[HSE06] Ca3Ga2N4 (C2/m): optical permittivity ε_opt = 5.20, optical refractive index = 2.28, birefringence = 0.242, sub-gap reflectivity R = 0.152, α_e = 18.1 Å³ per formula unit
[r2SCANh] Na3AgAu2Se3 (P21/m): optical permittivity ε_opt = 4.31, minimum optical phonon frequency at q = 0 = 20 cm^-1, highest zone-centre vibrational frequency including the LO shift = 256 cm^-1
[r2SCAN+U and HSE06] Y2Mn3Sb3O14 (C2/m, No. 12) (remark: has imaginary modes): optical permittivity ε_opt = 4.03, optical refractive index = 2.01, birefringence = 0.061, sub-gap reflectivity R = 0.112, α_e = 31.7 Å³ per formula unit, maximum polar LO phonon wavenumber = 787 cm^-1
[r2SCAN] pseudobrookite-type Ga2TiO5: optical permittivity ε_opt = 4.39, ionic contribution to the dielectric constant = 23.6, optical refractive index = 2.09, birefringence = 0.084, sub-gap reflectivity R = 0.125, α_e = 11.2 Å³ per formula unit
[HSE06] ScSnTaO6 (P42nm, No. 102): optical permittivity ε_opt = 4.23, optical refractive index = 2.06, birefringence = 0.113, sub-gap reflectivity R = 0.119, α_e = 13.3 Å³ per formula unit
[HSE06] Y3AlS6 (Cmc21): optical permittivity ε_opt = 5.45, optical refractive index = 2.33, birefringence = 0.037, sub-gap reflectivity R = 0.160, α_e = 32.6 Å³ per formula unit
[HSE06] NH4V3O7 (P-1, No. 2): optical permittivity ε_opt = 4.38, optical refractive index = 2.09, birefringence = 0.322, sub-gap reflectivity R = 0.125, α_e = 18.3 Å³ per formula unit
[HSE06] Ga2Al2GeO8 (C2/m, No. 12): optical permittivity ε_opt = 3.22, optical refractive index = 1.79, birefringence = 0.062, sub-gap reflectivity R = 0.081, α_e = 13.5 Å³ per formula unit
[r2SCAN] disodium ditungstate (Cmce, No. 64): optical permittivity ε_opt = 3.09, minimum optical phonon frequency at q = 0 = 33 cm^-1, highest zone-centre vibrational frequency including the LO shift = 985 cm^-1, average frequency ω_avg of the polar lattice vibrations = 180 cm^-1
[r2SCAN and r2SCAN+rVV10] In3AlSb4 (I-42m, No. 121): optical permittivity ε_opt = 13.3, ionic contribution to the dielectric constant = 1.91, optical refractive index = 3.64, birefringence = 0.015, sub-gap reflectivity R = 0.324, α_e = 50.9 Å³ per formula unit
[r2SCAN] SrAg6F8 (R-3, No. 148): optical permittivity ε_opt = 3.39, ionic contribution to the dielectric constant = 6.76, optical refractive index = 1.84, birefringence = 0.004, sub-gap reflectivity R = 0.088, α_e = 24.8 Å³ per formula unit
[r2SCAN] Ag4CdGe2S7 (Cc, No. 9): optical permittivity ε_opt = 6.63, ionic contribution to the dielectric constant = 3.40, optical refractive index = 2.57, birefringence = 0.099, sub-gap reflectivity R = 0.194, α_e = 49.4 Å³ per formula unit
[r2SCAN and r2SCAN+rVV10] ZnInAlTeSe3 (P1, No. 1): optical permittivity ε_opt = 6.83, ionic contribution to the dielectric constant = 2.97, optical refractive index = 2.61, birefringence = 0.085, sub-gap reflectivity R = 0.199, α_e = 29.7 Å³ per formula unit
[HSE06] LaMg3Bi3 (R-3, No. 148): optical permittivity ε_opt = 12.8, optical refractive index = 3.58, birefringence = 0.217, sub-gap reflectivity R = 0.318, α_e = 42.9 Å³ per formula unit
[HSE06] Hf3O3N2 (Cm, No. 8): optical permittivity ε_opt = 4.70, optical refractive index = 2.17, birefringence = 0.054, sub-gap reflectivity R = 0.136, α_e = 14.7 Å³ per formula unit
[HSE06] YAgZrS4 (Imma): optical permittivity ε_opt = 6.53, optical refractive index = 2.56, birefringence = 0.101, sub-gap reflectivity R = 0.191, α_e = 25.6 Å³ per formula unit